First-principles data

Formula & Space group & Method & Volume [Å³ per atom] \\
\hline
Zr$_{3}$NiIr$_{2}$Zn$_{3}$ & P$\bar{6}$2m & r²SCAN & 17 \\
Hg5Se2Te3 & R3m & GGA-PBEsol & 32 \\